DFT results

Calculations on sphalerite (ZnS) (+2.4% equibiaxial strain in (001)) with Stillinger-Weber (force field) yield a lowest optical phonon at the zone centre (negative if imaginary) of 462.5 cm⁻¹.
With PET-OMat-S (machine-learned potential), we obtain for tetragonal NiAgAl (space group I4mm) a lowest optical phonon at the zone centre (negative if imaginary) of 125.7 cm⁻¹.
With PET-MAD-S 1.6 (machine-learned potential), we obtain for tetragonal Cd2HgS2Se (space group I-4m2) a lowest optical phonon at the zone centre (negative if imaginary) of 28.62 cm⁻¹, a mean lattice thermal conductivity at 300 K of 1.203 W/(m K), a lattice thermal conductivity across the c axis at 300 K of 1.407 W/(m K) and a mean lattice thermal conductivity at 300 K with a single isotope of each element of 1.214 W/(m K).
With PET-OMAD-S (machine-learned potential), we obtain for antifluorite Mg2Sn (keeping the Mg2Pb lattice) a lowest optical phonon at the zone centre (negative if imaginary) of 170.8 cm⁻¹.
Calculations on hexagonal MoP (space group P-6m2) (+3% equibiaxial strain in (10-10)) with r²SCAN yield a lowest optical phonon at the zone centre (negative if imaginary) of 362.0 cm⁻¹.
Calculations on zinc-blende CdTe (space group F-43m) (-1% biaxial strain in the (001) plane) with LAK yield a lowest optical phonon at the zone centre (negative if imaginary) of 131.2 cm⁻¹.
Calculations on cubic Pt3Au (space group Pm-3m) with PBEsol yield a lowest optical phonon at the zone centre (negative if imaginary) of 117.0 cm⁻¹.
Calculations on trigonal YAlN2 (space group P3m1) (under an applied pressure of 1.5 GPa) with PBEsol yield a lowest optical phonon at the zone centre (negative if imaginary) of 169.1 cm⁻¹, a mean lattice thermal conductivity at 300 K of 24.19 W/(m K), a lattice thermal conductivity across the c axis at 300 K of 26.06 W/(m K), a lattice thermal conductivity along the c axis at 300 K of 20.46 W/(m K) and a mean lattice thermal conductivity at 300 K with a single isotope of each element of 24.20 W/(m K).
Calculations on cubic BeTe (space group F-43m) (+3.6% equibiaxial strain in (110)) with PBEsol yield a lowest optical phonon at the zone centre (negative if imaginary) of 420.0 cm⁻¹, a mean lattice thermal conductivity at 300 K of 54.02 W/(m K) and a mean lattice thermal conductivity at 300 K with a single isotope of each element of 84.32 W/(m K).
With r²SCAN, we obtain for orthorhombic HfTiN (space group Pmn2_1) a lowest optical phonon at the zone centre (negative if imaginary) of 68.77 cm⁻¹.
With r²SCAN, we obtain for trigonal RhAgCu2 (space group P3m1) a lowest optical phonon at the zone centre (negative if imaginary) of 58.55 cm⁻¹.
With r²SCAN, we obtain for tetragonal RuNiGe2 (space group P4/mmm) a lowest optical phonon at the zone centre (negative if imaginary) of 98.76 cm⁻¹.